Crystal & Theory & Remark & Result \\
\hline
Xe(100)/AcOBr(001) junction & r2SCAN+rVV10 & - & W$_{sep}$ 0.220 J/m2; d$_{min}$ (film–substrate) 4.09 Å; dipole potential step across the interface -0.484 eV \\
InGaN$_{2}$(100) [wurtzite (11-20)]/AgAuF$_{4}$(100) junction & r2SCAN+rVV10 & - & W$_{sep}$ 2.33 J/m2; d$_{min}$ (film–substrate) 1.82 Å; dipole potential step across the interface -1.13 eV \\
ZnGeN$_{2}$(100)/hexagonal GaN(10$\bar{1}$0) junction & r2SCAN+rVV10 & - & W$_{sep}$ 3.99 J/m2; closest approach of atoms across the junction 1.89 Å; potential energy step across the interfacial dipole layer 0.17 eV \\
TaB$_{2}$(0001)/Co$_{2}$FeAl(111) junction & r2SCAN+rVV10 & - & W$_{sep}$ 4.93 J/m2; d$_{min}$ (film–substrate) 2.28 Å; contact potential difference Φ(TaB$_{2}$) − Φ(Co$_{2}$FeAl) 0.90 eV \\
Au(111) on lithium niobate-structured LiTaO$_{3}$(10$\bar{1}$0) & r2SCAN+rVV10 & this method failed a lab check: a work of adhesion's change between two substrates & W$_{sep}$ 0.58 J/m2; W$_{ad}$ (capped at 2γ_metal) 0.58 J/m2; equilibrium contact angle 122 ° \\
TiSi(001)/CaMg$_{2}$Bi$_{2}$(0001) junction & r2SCAN+rVV10 & this method failed a lab check: work of separation & W$_{sep}$ 1.24 J/m2 \\
Na(110) on BaO-terminated cubic perovskite-structured BaTiO$_{3}$(001) & r2SCAN+rVV10 & this method failed a lab check: a work of adhesion's change between two substrates & W$_{sep}$ 0.35 J/m2; W$_{ad}$ (capped at 2γ_metal) 0.35 J/m2; equilibrium contact angle 70 ° \\
KMgF$_{3}$(100)/BaSnO$_{3}$(110) junction, fit 2 & r2SCAN+rVV10 & - & W$_{sep}$ 1.17 J/m2; d$_{min}$ (film–substrate) 1.90 Å; dipole potential step across the interface -1.09 eV \\